Computed values

tetragonal CsPb2Br5 [I4/mcm] | r2SCAN | unit cell volume (Z = 4): 1132 Å³
Ge(SO4)2 [C2/c] | r2SCAN+rVV10 | unit cell volume (Z = 4): 564.5 Å³